Computed values

Calculations on the complex formed by a carbon dopant on a silicon site and an oxygen dopant on a nitrogen site in beta-silicon nitride (space group P63/m, hexagonal) with HSE (remark: C_Si–O_N(-7) can rearrange into a lower defect; the host may rearrange around C_Si–O_N(-7); C_Si–O_N(-7) may not be converged; some electrons of C_Si–O_N(-7) may be the host's own; C_Si(-4) can rearrange into a lower defect; some electrons of C_Si(-4) may be the host's own; C_Si(-4) may not be converged; the host may rearrange around O_N(-3); some electrons of O_N(-3) may be the host's own) yield an association energy (C_Si′′′′ + O_N′′′ -> (C_Si–O_N)′′′′′′′, energy cost of separating the pair) of 0.36 eV.